Computed values

rock-salt HfC
functional: DFT-PBE
volume of the conventional unit cell: 101.0 Å³
number of atoms in the cell: 8

orthorhombic Zr<sub>2</sub>CO in No. 51
functional: DFT (LDA)
volume of the conventional unit cell: 95.87 Å³
number of formula units Z: 2

monoclinic MnGe<sub>2</sub>Se<sub>4</sub> in No. 12
functional: r²SCAN+rVV10
volume of the conventional unit cell: 345.4 Å³
number of formula units Z: 2

tetragonal TiBrCl in No. 129
functional: DFT (LDA)
volume of the conventional unit cell (Z = 2): 120.9 Å³